DFT results

rhombohedral FeLaO₃(11-20) slab by DFT-r2SCAN -> surface energy 1.11 J/m2
KICl₄ (I4/mcm, #140) by r²SCAN+rVV10 -> energy above hull 0.0 meV/atom, cohesive energy 2.32 eV/atom, density 2.78 g/cm³, formation energy with spin-orbit coupling -1.056 eV/atom; vs observed: KICl4 (monoclinic, H0_10, P21/c): formation enthalpy = -570 kJ/mol, or -0.985 eV/atom (298 K)
amorphous Al₂₅Si₁₂.₅O₆₂.₅ (at.%), carbon interstitial, averaged over sites by DFT-HSE06 (remark: this method missed its lab check; a learned potential made the glass; HSE06 spreads holes too much in silica) -> vertical level above valence band (charge 0 to +1) 0.58 eV, vertical level below conduction band (charge 0 to +1) 5.16 eV, vertical level above valence band (charge -1 to 0) 2.04 eV, vertical level below conduction band (charge -1 to 0) 3.70 eV, vertical level above valence band (charge -2 to -1) 2.52 eV, vertical level below conduction band (charge -2 to -1) 3.21 eV
α-VO₅S (P4/n, #85) by r²SCAN+U+rVV10 (remark: without LO-TO splitting) -> top optical phonon 1161 cm-1
CoHf₂As₂ (P6₃/mmc, #194) by DFT-r2SCAN -> magnetisation 0.12 T, spin polarisation at Fermi level -36 %
MoO₃ (P6₃/m, #176), lithium interstitial by r²SCAN with HSE06 band edges (remark: further charges may be stable) -> zero phonon line (hole capture at charge 0) 3.48 eV, relaxation energy (hole capture at charge 0) 0.84 eV, mean phonon energy (hole capture at charge 0) 81 meV, lower bound on the Huang Rhys factor (hole capture at charge 0) 10.3, classical barrier to nonradiative capture (hole capture at charge 0) 2.08 eV, emission peak if radiative (hole capture at charge 0) 2.64 eV
half-Heusler ErNiSb (F-43m), +2% biaxial strain in the (110) plane by DFT-PBEsol -> density of states within about 0.2 eV of the Fermi level 2.650 states/eV per atom, mean Fermi velocity 0.520 10⁵ m/s, spin polarisation near the Fermi level -92.33 %, largest spin moment on one atom 2.648 μB, energy relative to the unstrained cell 8.480 meV/atom, mean in-plane stress, positive in tension 3.110 GPa
VHf₂C₃ (P-3m1, #164), nitrogen-for-carbon substitution (next to 3 Hf and 3 V), on 1 of 12 sublattice sites by DFT-HSE06 (remark: doubtful: it includes the strain energy of another functional's geometry) -> substitution energy -1.62 eV